Computed values

Sb<sub>2</sub>CrS<sub>6</sub> (P-1)
functional: rVV10
electronic density of states near the Fermi level (within about 0.4 eV): 0.351 states/eV per atom
largest on-site spin moment: 2.467 μB

La2RhAuGa (P21/m)
functional: DFT (r2SCAN)
formation energy per atom: -0.81 eV per atom

ordered AlSb<sub>0.5</sub>P<sub>0.5</sub> (P-4m2)
functional: hybrid DFT (HSE06)
computed E<sub>g</sub>^dir: 1.24 eV

Ba<sub>2</sub>NCl (R-3m)
functional: PET-OMAD-S (machine-learned potential)
formation energy per atom: -1.39 eV per atom

Ca2CrTa2O8 (P-1)
functional: r2SCAN+U
mean atomic spin moment of chromium including its induced spin density: 4 μB

silver thioarsenate (Pmn2<sub>1</sub>), point defect S<sub>As</sub>
functional: r2SCAN with HSE06 band edges
unpaired electron count at charge +1: 0.00
unpaired electron count at charge 0: 1
unpaired electron count at charge -1: 0.00

intermetallic Zn<sub>11</sub>InGa (C2/m)
functional: DFT (r2SCAN)
lightness (L*): 94
a* (CIELAB colour): 0.00
CIELAB b*: 0.00
chroma (C*<sub>ab</sub>): 1

strontium tantalum oxide Sr<sub>5</sub>Ta<sub>5</sub>O<sub>17</sub> (Pnnm)
functional: DFT (r2SCAN)
remark: has imaginary modes
wavenumber of the most imaginary phonon mode: -25 cm⁻¹

CrCuSbO<sub>6</sub> (P4<sub>2</sub>nm)
functional: r2SCAN+U
mean on-site interatomic force constant (IFC) for Cu: 272 N/m
mean on-site interatomic force constant (IFC) for Cr: 356 N/m
mean on-site interatomic force constant (IFC) for Sb: 494 N/m
mean on-site interatomic force constant (IFC) for O: 231 N/m

Ba2LaPd9 (R-3m)
functional: DFT (r2SCAN)
bare intraband plasma frequency ħω_p: 2.27 eV
smallest principal value of unscreened ħω_p: 1.70 eV
energy of the lowest plasmon mode: 8.95 eV
α<sub>s</sub> (opaque sample): 46 %
visible light transmittance of a 10 nm film: 23 %
hyperbolic bandwidth: 0.00 eV

pyrite-type lead dioxide
functional: DFT (r2SCAN)
slope of ω(P) for the highest-energy phonon: 5.9 cm-1/GPa
−∂ln ν/∂ln V for the topmost phonon mode: 1.71
lowest Grüneisen parameter among modes from 50 cm-1 upward: 0.2
bulk modulus (K): 161 GPa
expt.: PbO2 (P42/mnm): bulk modulus = 170 GPa

CsPuMo2O8 (P-3m1)
functional: r2SCAN+U
saturation magnetisation μ_0M_s: 0.22 T

nickel copper oxide Ni<sub>3</sub>CuO (Pm-3m)
functional: PET-OMat-S (machine-learned potential)
lowest zone-center optical phonon frequency (negative if imaginary): 96.09 cm⁻¹

La<sub>6</sub>CSe<sub>5</sub> (C2/m)
functional: r2SCAN+rVV10
wavelength of the reflectance dip: 720 nm
reflectivity at the dip: 12 %

silver ditungstate (P-1), point defect Ag<sub>i</sub>, assuming phase equilibrium with the bulk decomposition products
functional: r2SCAN with HSE06 band edges
remark: further charges may be stable
E<sub>f</sub>(q = +1, E<sub>F</sub> = E<sub>VBM</sub>): -0.52 eV
E<sub>f</sub>(q = -1, E<sub>F</sub> = E<sub>VBM</sub>): 5.76 eV

Ba3YSb2O9 (P-3m1)
functional: DFT (r2SCAN)
electronic density of states at the Fermi level N(E<sub>F</sub>): 0.095 per eV per atom

AgGe<sub>2</sub>AsSe<sub>6</sub> (C2/c)
functional: hybrid DFT (HSE06)
computed band gap: 1.48 eV

AgBa<sub>2</sub>B<sub>2</sub>O<sub>6</sub> (C2/m), neutral point defect V<sub>O</sub> (site 1 of 2), 66-atom simulation cell, with respect to the elemental phases
functional: DFT (r2SCAN)
formation energy: 2.96 eV

intermetallic Hf<sub>4</sub>MnIn<sub>3</sub> (P4/mmm)
functional: DFT (r2SCAN)
shortest Hf–Mn distance: 2.88 Å
smallest hafnium–hafnium separation d<sub>min</sub>: 3.09 Å
smallest indium–indium separation d<sub>min</sub>: 3.09 Å

intermetallic Pd<sub>3</sub>Au<sub>2</sub>In<sub>2</sub> (C2/m)
functional: hybrid DFT (HSE06)
computed band gap: 0.00 eV

hafnium zirconium iridium arsenide HfZr<sub>3</sub>Ir<sub>4</sub>As<sub>4</sub> (P-43m)
functional: r2SCAN0
volume per atom: 18.7 Å^3/atom

InBa<sub>2</sub>SbO (P2<sub>1</sub>/m)
functional: r2SCAN+rVV10
C<sub>46</sub>: 2.8 GPa

Ga2AlSb3 (I-4m2), holes
functional: r2SCAN + spin-orbit coupling
remark: The undoped crystal's own electrons and holes change the coefficient by 10 μV/K or more up to 10¹⁹ per cm³ at 900 K, and the second set's often at heavier doping and lower temperature too. Those values hang on the gap, and on giving electrons and holes the same relaxation time. r2SCAN usually makes a gap too narrow. HSE06 gives these bands a gap of 0.96 eV
thermopower S with 1e+18 carriers/cm³ at 600 K: 496 uV/K
thermopower S with 1e+19 carriers/cm³ at 600 K: 305 uV/K
thermopower S with 1e+20 carriers/cm³ at 600 K: 137 uV/K
thermopower S with 1e+21 carriers/cm³ at 600 K: 54 uV/K

magnesium indium aluminum fluoride MgInAlF<sub>6</sub> (P312), 300 K
functional: DFT (r2SCAN)
κ<sub>L</sub>: 1.4 W m⁻¹ K⁻¹
isotopically pure lattice thermal conductivity: 1.4 W m⁻¹ K⁻¹
lattice thermal conductivity including grain-boundary scattering (100 nm grains): 1.4 W m⁻¹ K⁻¹
thermal diffusivity of the lattice: 0.62 mm²/s
constant-volume heat capacity: 2.23 MJ/(m³ K)
C<sub>v</sub>-weighted anharmonic phonon linewidth as % of frequency: 5.5